DFT-r2SCAN predicts that IrHo6O12 in R-3 (remark: without scattering by spins) has a lattice thermal conductivity κa at 300 K from r2SCAN BTE calculations of 4.25 W/(m·K), a κL along b at 300 K (r2SCAN, phonon BTE) of 4.25 W/(m·K), a lattice thermal conductivity along the c axis at 300 K (BTE, r2SCAN) of 5.66 W/(m·K), an isotopically pure average lattice thermal conductivity at 300 K (r2SCAN, BTE) of 4.72 W/(m·K) and a r2SCAN Boltzmann-transport lattice thermal conductivity κl along the best-conducting direction at 300 K of 5.66 W/(m·K).

r²SCAN+rVV10 gives AgIn3As2S2 in P-4m2 a lattice thermal conductivity κa at 300 K from r2SCAN BTE calculations of 2.27 W/(m·K), a κL along b at 300 K (r2SCAN, phonon BTE) of 2.27 W/(m·K), a lattice thermal conductivity along the c axis at 300 K (BTE, r2SCAN) of 0.59 W/(m·K), a phonon MFP at 50% of cumulative κL at 300 K from the Boltzmann transport equation with r2SCAN of 11.2 nm, an isotopically pure average lattice thermal conductivity at 300 K (r2SCAN, BTE) of 1.71 W/(m·K) and a 4-phonon to total scattering rate ratio for heat-carrying modes (phonon BTE, r2SCAN, 300 K) of 36.0 %.

r²SCAN+rVV10 gives InCdSbTe in R3m a lattice thermal conductivity κa at 300 K from r2SCAN BTE calculations of 5.42 W/(m·K), a κL along b at 300 K (r2SCAN, phonon BTE) of 5.42 W/(m·K), a lattice thermal conductivity along the c axis at 300 K (BTE, r2SCAN) of 5.07 W/(m·K), a phonon MFP at 50% of cumulative κL at 300 K from the Boltzmann transport equation with r2SCAN of 106.7 nm, an isotopically pure average lattice thermal conductivity at 300 K (r2SCAN, BTE) of 5.36 W/(m·K) and a 4-phonon to total scattering rate ratio for heat-carrying modes (phonon BTE, r2SCAN, 300 K) of 25.7 %.

r²SCAN+rVV10 gives ordered In0.125Al0.875Sb in F-43m a lattice thermal conductivity κa at 300 K from r2SCAN BTE calculations of 27.04 W/(m·K), a κL along b at 300 K (r2SCAN, phonon BTE) of 27.04 W/(m·K), a lattice thermal conductivity along the c axis at 300 K (BTE, r2SCAN) of 27.04 W/(m·K), a phonon MFP at 50% of cumulative κL at 300 K from the Boltzmann transport equation with r2SCAN of 213.3 nm, an isotopically pure average lattice thermal conductivity at 300 K (r2SCAN, BTE) of 27.55 W/(m·K) and a 4-phonon to total scattering rate ratio for heat-carrying modes (phonon BTE, r2SCAN, 300 K) of 15.4 %.

DFT-r2SCAN predicts that Y2SiSe in I4_1/amd (remark: without scattering by electrons; metallic, and in good metals electrons carry most of the heat; the lattice part leaves out scattering by electrons, so may be too high) has a lattice thermal conductivity κa at 300 K from r2SCAN BTE calculations of 22.51 W/(m·K), a κL along b at 300 K (r2SCAN, phonon BTE) of 22.51 W/(m·K), a lattice thermal conductivity along the c axis at 300 K (BTE, r2SCAN) of 19.48 W/(m·K), an isotopically pure average lattice thermal conductivity at 300 K (r2SCAN, BTE) of 22.40 W/(m·K) and a r2SCAN Boltzmann-transport lattice thermal conductivity κl along the best-conducting direction at 300 K of 22.51 W/(m·K).

r²SCAN+rVV10 predicts that Bi2AsS2 in C2/m has a lattice thermal conductivity κa at 300 K from r2SCAN BTE calculations of 1.19 W/(m·K), a κL along b at 300 K (r2SCAN, phonon BTE) of 3.48 W/(m·K), a lattice thermal conductivity along the c axis at 300 K (BTE, r2SCAN) of 1.30 W/(m·K), a phonon MFP at 50% of cumulative κL at 300 K from the Boltzmann transport equation with r2SCAN of 24.3 nm, an isotopically pure average lattice thermal conductivity at 300 K (r2SCAN, BTE) of 2.01 W/(m·K) and a 4-phonon to total scattering rate ratio for heat-carrying modes (phonon BTE, r2SCAN, 300 K) of 12.0 %.

DFT-r2SCAN gives ordered Zr0.5Ti0.5RuRhAl in P4mm (remark: without scattering by electrons; metallic, and in good metals electrons carry most of the heat; the lattice part leaves out scattering by electrons, so may be too high) a lattice thermal conductivity κa at 300 K from r2SCAN BTE calculations of 17.22 W/(m·K), a κL along b at 300 K (r2SCAN, phonon BTE) of 17.22 W/(m·K), a lattice thermal conductivity along the c axis at 300 K (BTE, r2SCAN) of 16.48 W/(m·K), an isotopically pure average lattice thermal conductivity at 300 K (r2SCAN, BTE) of 17.96 W/(m·K) and a r2SCAN Boltzmann-transport lattice thermal conductivity κl along the best-conducting direction at 300 K of 17.22 W/(m·K).

DFT-r2SCAN predicts that Ba3Zr2O7 in I4/mmm has a lattice thermal conductivity κa at 300 K from r2SCAN BTE calculations of 3.86 W/(m·K), a κL along b at 300 K (r2SCAN, phonon BTE) of 3.86 W/(m·K), a lattice thermal conductivity along the c axis at 300 K (BTE, r2SCAN) of 2.06 W/(m·K), a phonon MFP at 50% of cumulative κL at 300 K from the Boltzmann transport equation with r2SCAN of 4.4 nm, an isotopically pure average lattice thermal conductivity at 300 K (r2SCAN, BTE) of 3.27 W/(m·K) and a 4-phonon to total scattering rate ratio for heat-carrying modes (phonon BTE, r2SCAN, 300 K) of 19.4 %.

DFT-r2SCAN gives orthorhombic TaNaO3 in Pnma a lattice thermal conductivity κa at 300 K from r2SCAN BTE calculations of 4.62 W/(m·K), a κL along b at 300 K (r2SCAN, phonon BTE) of 4.28 W/(m·K), a lattice thermal conductivity along the c axis at 300 K (BTE, r2SCAN) of 4.66 W/(m·K), a phonon MFP at 50% of cumulative κL at 300 K from the Boltzmann transport equation with r2SCAN of 7.4 nm, an isotopically pure average lattice thermal conductivity at 300 K (r2SCAN, BTE) of 4.53 W/(m·K) and a 4-phonon to total scattering rate ratio for heat-carrying modes (phonon BTE, r2SCAN, 300 K) of 14.2 %.

DFT-r2SCAN gives Ca3Al2N4 in C2/c a lattice thermal conductivity κa at 300 K from r2SCAN BTE calculations of 5.45 W/(m·K), a κL along b at 300 K (r2SCAN, phonon BTE) of 5.50 W/(m·K), a lattice thermal conductivity along the c axis at 300 K (BTE, r2SCAN) of 6.41 W/(m·K), a phonon MFP at 50% of cumulative κL at 300 K from the Boltzmann transport equation with r2SCAN of 43.6 nm, an isotopically pure average lattice thermal conductivity at 300 K (r2SCAN, BTE) of 5.84 W/(m·K) and a 4-phonon to total scattering rate ratio for heat-carrying modes (phonon BTE, r2SCAN, 300 K) of 8.5 %.

DFT-r2SCAN gives Ga2SnTe in I-42d a lattice thermal conductivity κa at 300 K from r2SCAN BTE calculations of 9.18 W/(m·K), a κL along b at 300 K (r2SCAN, phonon BTE) of 9.18 W/(m·K), a lattice thermal conductivity along the c axis at 300 K (BTE, r2SCAN) of 8.15 W/(m·K), a phonon MFP at 50% of cumulative κL at 300 K from the Boltzmann transport equation with r2SCAN of 154.9 nm, an isotopically pure average lattice thermal conductivity at 300 K (r2SCAN, BTE) of 9.00 W/(m·K) and a 4-phonon to total scattering rate ratio for heat-carrying modes (phonon BTE, r2SCAN, 300 K) of 12.7 %.

DFT-r2SCAN gives TaHfKRbON3 in Pbca a lattice thermal conductivity κa at 300 K from r2SCAN BTE calculations of 0.89 W/(m·K), a κL along b at 300 K (r2SCAN, phonon BTE) of 0.77 W/(m·K), a lattice thermal conductivity along the c axis at 300 K (BTE, r2SCAN) of 0.90 W/(m·K), a phonon MFP at 50% of cumulative κL at 300 K from the Boltzmann transport equation with r2SCAN of 2.4 nm, an isotopically pure average lattice thermal conductivity at 300 K (r2SCAN, BTE) of 0.87 W/(m·K) and a 4-phonon to total scattering rate ratio for heat-carrying modes (phonon BTE, r2SCAN, 300 K) of 27.6 %.

r²SCAN+rVV10 gives ordered Hg0.25Cd0.75Se in P6_3mc a lattice thermal conductivity κa at 300 K from r2SCAN BTE calculations of 1.10 W/(m·K), a κL along b at 300 K (r2SCAN, phonon BTE) of 1.10 W/(m·K), a lattice thermal conductivity along the c axis at 300 K (BTE, r2SCAN) of 1.34 W/(m·K), a phonon MFP at 50% of cumulative κL at 300 K from the Boltzmann transport equation with r2SCAN of 9.1 nm, an isotopically pure average lattice thermal conductivity at 300 K (r2SCAN, BTE) of 1.19 W/(m·K) and a four-phonon contribution to the total scattering rate of heat-carrying phonons at 300 K (dispersion-corrected r2SCAN) of 41 %.

DFT-r2SCAN predicts that Hf2N2S in Immm has a lattice thermal conductivity κa at 300 K from r2SCAN BTE calculations of 20.14 W/(m·K), a κL along b at 300 K (r2SCAN, phonon BTE) of 18.24 W/(m·K), a lattice thermal conductivity along the c axis at 300 K (BTE, r2SCAN) of 8.74 W/(m·K), a phonon MFP at 50% of cumulative κL at 300 K from the Boltzmann transport equation with r2SCAN of 74.1 nm, an isotopically pure average lattice thermal conductivity at 300 K (r2SCAN, BTE) of 15.81 W/(m·K) and a 4-phonon to total scattering rate ratio for heat-carrying modes (phonon BTE, r2SCAN, 300 K) of 11.1 %.

DFT-r2SCAN gives Ba3Ta2O7 in I4/mmm (remark: without scattering by electrons; metallic, and in good metals electrons carry most of the heat; the lattice part leaves out scattering by electrons, so may be too high) a lattice thermal conductivity κa at 300 K from r2SCAN BTE calculations of 9.29 W/(m·K), a κL along b at 300 K (r2SCAN, phonon BTE) of 9.29 W/(m·K), a lattice thermal conductivity along the c axis at 300 K (BTE, r2SCAN) of 3.79 W/(m·K), an isotopically pure average lattice thermal conductivity at 300 K (r2SCAN, BTE) of 7.49 W/(m·K) and a r2SCAN Boltzmann-transport lattice thermal conductivity κl along the best-conducting direction at 300 K of 9.29 W/(m·K).

DFT-r2SCAN gives BeZnSi2N4 in I-4 a lattice thermal conductivity κa at 300 K from r2SCAN BTE calculations of 48.90 W/(m·K), a κL along b at 300 K (r2SCAN, phonon BTE) of 48.90 W/(m·K), a lattice thermal conductivity along the c axis at 300 K (BTE, r2SCAN) of 61.21 W/(m·K), a phonon MFP at 50% of cumulative κL at 300 K from the Boltzmann transport equation with r2SCAN of 235.6 nm, an isotopically pure average lattice thermal conductivity at 300 K (r2SCAN, BTE) of 58.30 W/(m·K) and a 4-phonon to total scattering rate ratio for heat-carrying modes (phonon BTE, r2SCAN, 300 K) of 2.3 %.